With PBEsol+DMFT, we obtain for Si3Ti2V (Amm2, no. 38) (at 12 GPa) an electronic specific heat coefficient of 10.734 mJ/(mol K²).

Calculations on C8H4O4Sn (C2, no. 5) with r2SCAN+rVV10 yield a C_v(50 K) of 48 J/(mol K), a C_v(100 K) of 90 J/(mol K), a C_v(200 K) of 143 J/(mol K), a C_v(298 K) of 189 J/(mol K), a C_v(600 K) of 291 J/(mol K) and a C_v(1000 K) of 352 J/(mol K).

Calculations on CoTi2O2(PO4)2 (P21/c) with r2SCAN+U yield a C_v(50 K) of 27 J/(mol K), a C_v(100 K) of 90 J/(mol K), a C_v(200 K) of 190 J/(mol K), a C_v(298 K) of 248 J/(mol K), a C_v(600 K) of 326 J/(mol K) and a C_v(1000 K) of 354 J/(mol K).

Calculations on AlFeZr (Amm2, no. 38) with DFT (r2SCAN) yield an E_hull of 9 meV per atom, a cohesive energy E_c of 5.05 eV/atom, a total density of states (TDOS) at E_F of 0.64 per eV per atom, a Sommerfeld constant without mass enhancement of 4.53 mJ/(mol K²) and a D_calc of 5.96 g/cm³.